Calculated properties

SrLa2O4 (I-42d); r2SCAN; magnetic moment: 0.00 μB/formula unit
InMoO2 (P2_1/m); r2SCAN+rVV10; magnetic moment: 0.00 μB/formula unit
Ca2PbGe2SiO9 (P-1); r2SCAN; magnetic moment: 0.00 μB/formula unit
Mg7Si3Te (R3m); r2SCAN; magnetic moment: 0.00 μB/formula unit
Sr3Y2Si3 (P6_3/mcm); r2SCAN; magnetic moment: 0.00 μB/formula unit
Fe2CoB2 (Immm); r2SCAN; magnetic moment: 5.44 μB/formula unit
MnHfF6 (R-3); vdW-DF-cx (remark: other calculations of this phase find no net moment); magnetic moment: 5.00 μB/formula unit
CuS2 (copper disulfide) (Pnnm); r2SCAN+rVV10; magnetic moment: 0.00 μB/formula unit
Co5AlSi2 (Pbam); r2SCAN; magnetic moment: 0.00 μB/formula unit
Mg2Zn17 (R-3m); r2SCAN; magnetic moment: 0.00 μB/formula unit
MoCr2AlC2 (P6_3/mmc); r2SCAN+rVV10 (remark: another spin order may be lower); magnetic moment: 3.78 μB/formula unit
CaPt4Si4 (I4/m); PBE; magnetic moment: 0.00 μB/formula unit
CsRh2Al9 (P6/mmm); r2SCAN; magnetic moment: 0.00 μB/formula unit
LaEr2NC2 (P-3m1); PBEsol (remark: another spin order may be lower); magnetic moment: 6.56 μB/formula unit
UBr4Cl (P-1); r2SCAN+rVV10; magnetic moment: 0.00 μB/formula unit
Tl2O (thallium(I) oxide) (R-3m); HSE06+D3; magnetic moment: 0.00 μB/formula unit
HgAs2 (Pna2_1); r2SCAN; magnetic moment: 0.00 μB/formula unit
UPdGe (P-62m); HSE06 (remark: another spin order may be lower); magnetic moment: 2.79 μB/formula unit
BaGdO2 (R-3m); r2SCAN; magnetic moment: 0.00 μB/formula unit
B2 rhodium aluminide (Pm-3m); r2SCAN; magnetic moment: 0.00 μB/formula unit
YSc2Ag (P4mm); r2SCAN; magnetic moment: 2.45 μB/formula unit
U2O2Se (P-3m1); r2SCAN; magnetic moment: 0.00 μB/formula unit
NaLi2CrF6 (R-3); PBEsol (remark: another spin order may be lower); magnetic moment: 3.0 μB/formula unit
CsNiI3 (P6_3/mmc); r2SCAN; magnetic moment: 0.00 μB/formula unit
BeSiN2 (beryllium silicon nitride) (P2_12_12_1); r2SCAN; magnetic moment: 0.00 μB/formula unit
RbCu2TaSe4 (Ama2); r2SCAN+rVV10; magnetic moment: 0.00 μB/formula unit
Sm6BiO12 (R-3); r2SCAN+rVV10 (remark: 4f moments left out); magnetic moment: 1.00 μB/formula unit
Pb2RuTaO6 (P4/mmm); rMS-RPBEl (remark: another spin order may be lower); magnetic moment: 1.01 μB/formula unit
CoNi3Al3 (Imm2); HSE06 (remark: another spin order may be lower); magnetic moment: 2.29 μB/formula unit
SnS(P2S6) (P1); r2SCAN+rVV10; magnetic moment: 0.00 μB/formula unit
Y3SbSe2 (Immm); r2SCAN; magnetic moment: 0.00 μB/formula unit
ScCuCo2S4 (P4/mmm); PBEsol (remark: another spin order may be lower); magnetic moment: 1.23 μB/formula unit